First-principles data

formula & symmetry & theory & wavenumber of the lowest-lying q = 0 optical phonon computed with an ML potential (negative for an unstable mode) [cm^-1] & highest Γ-point phonon frequency without LO-TO splitting (machine-learning potential) [cm^-1] & lowest phonon frequency at cell-doubling wavevectors from a machine-learning potential (negative if imaginary) [cm^-1] & imaginary soft-mode frequency from an ML potential (most negative value, 0 if none) [cm^-1] & highest phonon frequency from a machine-learned interatomic potential [cm^-1] & average vibrational frequency calculated with a machine-learned force field [cm^-1] \\
\hline
BaMn$_3$Se$_4$ & P3$_1$21, trigonal & PET-OMat, harmonic, on a structure that the potential relaxed and DFT didn't & 25 & 237 & 15 & 0 & 239 & 125 \\